Computed values

1. Ba2BiTaO6 in P4/mmm: PBE unit cell volume (Z = 1) 163.1 Å³
2. Cr2Pd2C in R-3m: r²SCAN unit cell volume (hexagonal axes) 183.8 Å³, number of formula units Z 3, volume per atom 12.25 Å³